formula & space group & theory & result \\
\hline
monoclinic Cu$_2$Ag$_5$Zn$_4$ intermetallic & C2/m & r²SCAN & electron occupation of the 3d subshell per copper atom 9.8; mean energy of the filled copper 3d states measured from the Fermi level -2.96 eV; electron occupation of the 4d subshell per silver atom 9.9; mean energy of the filled silver 4d states measured from the Fermi level -5.07 eV; electron occupation of the 3d subshell per zinc atom 10; mean energy of the filled zinc 3d states measured from the Fermi level -7.78 eV \\
tetragonal HfNi$_9$Al$_2$ intermetallic & P4/mmm & r²SCAN & electron occupation of the 5d subshell per hafnium atom 3.3; mean energy of the filled hafnium 5d states measured from the Fermi level -3.21 eV; electron occupation of the 3d subshell per nickel atom 8.9; mean energy of the filled nickel 3d states measured from the Fermi level -2.02 eV; electron occupation of the 3p subshell per aluminum atom 2.4; mean energy of the filled aluminum 3p states measured from the Fermi level -4.30 eV \\
monoclinic Sr$_3$Mg$_7$Au$_4$ intermetallic & C2/m & r²SCAN & electron occupation of the 5d subshell per gold atom 9.8; mean energy of the filled gold 5d states measured from the Fermi level -4.93 eV \\
tetragonal Rh$_3$Pt$_{12}$Zn intermetallic & P4/mmm & r²SCAN & electron occupation of the 4d subshell per rhodium atom 8.2; mean energy of the filled rhodium 4d states measured from the Fermi level -2.65 eV; electron occupation of the 5d subshell per platinum atom 8.9; mean energy of the filled platinum 5d states measured from the Fermi level -3.57 eV; electron occupation of the 3d subshell per zinc atom 10; mean energy of the filled zinc 3d states measured from the Fermi level -7.23 eV \\
rhombohedral Y$_2$Ir$_3$Al intermetallic & R-3m & r²SCAN & electron occupation of the 4d subshell per yttrium atom 2.1; mean energy of the filled yttrium 4d states measured from the Fermi level -2.77 eV; electron occupation of the 5d subshell per iridium atom 8.1; mean energy of the filled iridium 5d states measured from the Fermi level -2.75 eV; electron occupation of the 3p subshell per aluminum atom 2.2; mean energy of the filled aluminum 3p states measured from the Fermi level -3.69 eV \\
monoclinic AgIrTe$_4$ (silver iridium telluride) & P2/m & r2SCAN+rVV10 & electron occupation of the 5p subshell per tellurium atom 4.2; mean energy of the filled tellurium 5p states measured from the Fermi level -3.41 eV \\
GaMn$_2$YC & Cmcm & r²SCAN & electron occupation of the 4d subshell per yttrium atom 2.1; electron occupation of the 3d subshell per manganese atom 5.6; mean energy of the filled manganese 3d states measured from the Fermi level -2.82 eV; electron occupation of the 4s subshell per gallium atom 1.3; mean energy of the filled gallium 4s states measured from the Fermi level -7.15 eV; electron occupation of the 4p subshell per gallium atom 2.7 \\
orthorhombic Eu(SeO$_3$)Cl & Pnma & r²SCAN & electron occupation of the 5d subshell per europium atom 1.2; DOS-weighted average of E − E$_{VBM}$ over occupied Eu 5d states -2.63 eV; electron occupation of the 4f subshell per europium atom 6.2; DOS-weighted average of E − E$_{VBM}$ over occupied Eu 4f states -0.96 eV; electron occupation of the 4p subshell per selenium atom 2.1; DOS-weighted average of E − E$_{VBM}$ over occupied Se 4p states -4.58 eV \\
CaMg2Se3 & Immm & r²SCAN & electron occupation of the 4p subshell per selenium atom 5.4; DOS-weighted average of E − E$_{VBM}$ over occupied Se 4p states -1.93 eV \\
triclinic Lu$_5$Y$_{11}$O$_{24}$ (lutetium yttrium oxide) & P1 & r²SCAN & electron occupation of the 5d subshell per lutetium atom 1.2; DOS-weighted average of E − E$_{VBM}$ over occupied Lu 5d states -2.20 eV; electron occupation of the 4f subshell per lutetium atom 14; DOS-weighted average of E − E$_{VBM}$ over occupied Lu 4f states -1.43 eV; electron occupation of the 4d subshell per yttrium atom 1.2; DOS-weighted average of E − E$_{VBM}$ over occupied Y 4d states -2.20 eV \\
monoclinic La$_2$Y$_3$Pt$_4$ intermetallic & P2$_1$/c & r²SCAN & electron occupation of the 5d subshell per platinum atom 9.0; mean energy of the filled platinum 5d states measured from the Fermi level -3.59 eV \\
Au$_3$K$_2$RbP$_2$ & R$\bar{3}$m & r2SCAN+rVV10 & electron occupation of the 4p subshell per rubidium atom 6.0; DOS-weighted average of E − E$_{VBM}$ over occupied Rb 4p states -11.97 eV; electron occupation of the 3p subshell per potassium atom 6.0; DOS-weighted average of E − E$_{VBM}$ over occupied K 3p states -14.44 eV; electron occupation of the 5d subshell per gold atom 9.7; DOS-weighted average of E − E$_{VBM}$ over occupied Au 5d states -3.86 eV \\
BiCuZrS4 & Imma & r²SCAN & electron occupation of the 3p subshell per sulfur atom 4.7; DOS-weighted average of E − E$_{VBM}$ over occupied S 3p states -3.20 eV \\
triclinic C$_{14}$H$_{36}$Cd$_2$Cl$_8$N$_6$ & P-1 & r2SCAN+rVV10 & electron occupation of the 2p subshell per nitrogen atom 3.6; DOS-weighted average of E − E$_{VBM}$ over occupied N 2p states -6.91 eV; electron occupation of the 1s subshell per hydrogen atom 0.6; DOS-weighted average of E − E$_{VBM}$ over occupied H 1s states -5.92 eV; electron occupation of the 4d subshell per cadmium atom 10; DOS-weighted average of E − E$_{VBM}$ over occupied Cd 4d states -7.36 eV \\
hexagonal ScRhAs (scandium rhodium arsenide) & P-62m & r²SCAN & electron occupation of the 4p subshell per arsenic atom 3.8; mean energy of the filled arsenic 4p states measured from the Fermi level -4.53 eV \\
cubic Ba$_3$Zn$_4$Al$_4$ intermetallic & I-43m & r²SCAN & electron occupation of the 5p subshell per barium atom 6.0; mean energy of the filled barium 5p states measured from the Fermi level -13.68 eV; electron occupation of the 3d subshell per zinc atom 10; mean energy of the filled zinc 3d states measured from the Fermi level -7.31 eV; electron occupation of the 3p subshell per aluminum atom 3.1; mean energy of the filled aluminum 3p states measured from the Fermi level -2.21 eV \\
LaAg6Ga2 & P4/mmm & r²SCAN & electron occupation of the 4s subshell per gallium atom 1.2; mean energy of the filled gallium 4s states measured from the Fermi level -6.77 eV; electron occupation of the 4p subshell per gallium atom 2.5; mean energy of the filled gallium 4p states measured from the Fermi level -2.48 eV \\
orthorhombic MoPd$_3$ intermetallic & Pmmn & r²SCAN & electron occupation of the 4d subshell per molybdenum atom 5.1; mean energy of the filled molybdenum 4d states measured from the Fermi level -2.83 eV; electron occupation of the 4d subshell per palladium atom 9.2; mean energy of the filled palladium 4d states measured from the Fermi level -3.55 eV \\
tetragonal Zr$_4$TaC$_4$ (zirconium tantalum carbide) & I4/m & r²SCAN & electron occupation of the 4d subshell per zirconium atom 2.8; electron occupation of the 5d subshell per tantalum atom 3.7; mean energy of the filled tantalum 5d states measured from the Fermi level -2.83 eV; electron occupation of the 2p subshell per carbon atom 3.3; mean energy of the filled carbon 2p states measured from the Fermi level -3.19 eV \\
orthorhombic Bi$_2$WO$_6$ (bismuth tungsten oxide) & Aea2 & r²SCAN & electron occupation of the 2p subshell per oxygen atom 4.9; DOS-weighted average of E − E$_{VBM}$ over occupied O 2p states -2.63 eV \\
NH4InBr3 & P-1 & r2SCAN+rVV10 & electron occupation of the 2p subshell per nitrogen atom 4.2; DOS-weighted average of E − E$_{VBM}$ over occupied N 2p states -9.07 eV; electron occupation of the 1s subshell per hydrogen atom 0.5; DOS-weighted average of E − E$_{VBM}$ over occupied H 1s states -9.06 eV; electron occupation of the 5s subshell per indium atom 1.4; DOS-weighted average of E − E$_{VBM}$ over occupied In 5s states -3.41 eV \\
cubic Sc$_{12}$Fe$_6$Al intermetallic & Im-3 & r²SCAN & electron occupation of the 3d subshell per scandium atom 1.9; mean energy of the filled scandium 3d states measured from the Fermi level -1.41 eV; electron occupation of the 3d subshell per iron atom 6.9; mean energy of the filled iron 3d states measured from the Fermi level -2.30 eV; electron occupation of the 3p subshell per aluminum atom 3.0; mean energy of the filled aluminum 3p states measured from the Fermi level -1.71 eV \\
orthorhombic ZrSi$_2$ (zirconium silicide) & Fddd & r²SCAN & electron occupation of the 4d subshell per zirconium atom 3.3; mean energy of the filled zirconium 4d states measured from the Fermi level -2.19 eV; electron occupation of the 3p subshell per silicon atom 2.7; mean energy of the filled silicon 3p states measured from the Fermi level -3.21 eV \\
BaYCo4P4 & P4/mmm & r²SCAN & electron occupation of the 5p subshell per barium atom 6.0; mean energy of the filled barium 5p states measured from the Fermi level -13.73 eV; electron occupation of the 4d subshell per yttrium atom 2.3; electron occupation of the 3d subshell per cobalt atom 8.0; mean energy of the filled cobalt 3d states measured from the Fermi level -2.30 eV; electron occupation of the 3p subshell per phosphorus atom 3.9 \\
orthorhombic Na$_2$PbSnS$_4$ (sodium lead tin sulfide) & Pmn2$_1$ & r2SCAN+rVV10 & electron occupation of the 3p subshell per sulfur atom 4.9; DOS-weighted average of E − E$_{VBM}$ over occupied S 3p states -1.56 eV \\
monoclinic Mg$_6$AgGa$_3$ intermetallic & P2$_1$/m & r²SCAN & electron occupation of the 4d subshell per silver atom 9.9; mean energy of the filled silver 4d states measured from the Fermi level -5.57 eV; electron occupation of the 4s subshell per gallium atom 1.6; mean energy of the filled gallium 4s states measured from the Fermi level -6.15 eV; electron occupation of the 4p subshell per gallium atom 3.1; mean energy of the filled gallium 4p states measured from the Fermi level -2.96 eV \\
monoclinic Tl$_2$AgSbBr$_6$ & P2$_1$/c & r2SCAN+rVV10 & electron occupation of the 6s subshell per thallium atom 2.0; DOS-weighted average of E − E$_{VBM}$ over occupied Tl 6s states -4.16 eV; electron occupation of the 6p subshell per thallium atom 0.8; electron occupation of the 4d subshell per silver atom 9.9; DOS-weighted average of E − E$_{VBM}$ over occupied Ag 4d states -2.86 eV; electron occupation of the 5s subshell per antimony atom 2.0 \\
orthorhombic C$_4$H$_8$N$_2$O$_4$ & Pbca & r2SCAN+rVV10 & electron occupation of the 2p subshell per carbon atom 2.2; DOS-weighted average of E − E$_{VBM}$ over occupied C 2p states -5.86 eV; electron occupation of the 1s subshell per hydrogen atom 0.6; DOS-weighted average of E − E$_{VBM}$ over occupied H 1s states -6.14 eV; electron occupation of the 2p subshell per oxygen atom 4.7; DOS-weighted average of E − E$_{VBM}$ over occupied O 2p states -3.10 eV \\
Cu2PdTe2Se & C2/m & r²SCAN & electron occupation of the 5p subshell per tellurium atom 4.3; mean energy of the filled tellurium 5p states measured from the Fermi level -3.22 eV; electron occupation of the 4p subshell per selenium atom 4.6; mean energy of the filled selenium 4p states measured from the Fermi level -3.28 eV \\
monoclinic Pd$_3$Cu$_4$Au$_2$ intermetallic & C2/m & r²SCAN & electron occupation of the 4d subshell per palladium atom 9.5; mean energy of the filled palladium 4d states measured from the Fermi level -2.62 eV; electron occupation of the 3d subshell per copper atom 9.8; mean energy of the filled copper 3d states measured from the Fermi level -2.31 eV; electron occupation of the 5d subshell per gold atom 9.7; mean energy of the filled gold 5d states measured from the Fermi level -4.68 eV \\
monoclinic C$_6$H$_8$ClNO$_2$ & P2$_1$/c & r2SCAN+rVV10 & electron occupation of the 2p subshell per carbon atom 2.7; DOS-weighted average of E − E$_{VBM}$ over occupied C 2p states -4.92 eV; electron occupation of the 1s subshell per hydrogen atom 0.6; DOS-weighted average of E − E$_{VBM}$ over occupied H 1s states -5.82 eV; electron occupation of the 2p subshell per oxygen atom 4.8; DOS-weighted average of E − E$_{VBM}$ over occupied O 2p states -3.18 eV \\
orthorhombic La$_2$Ni$_3$Si (lanthanum nickel silicide) & Fmmm & r²SCAN & electron occupation of the 5d subshell per lanthanum atom 2.3; mean energy of the filled lanthanum 5d states measured from the Fermi level -2.28 eV; electron occupation of the 4f subshell per lanthanum atom 0.2; mean energy of the filled lanthanum 4f states measured from the Fermi level -1.58 eV; electron occupation of the 3d subshell per nickel atom 8.9; mean energy of the filled nickel 3d states measured from the Fermi level -1.82 eV \\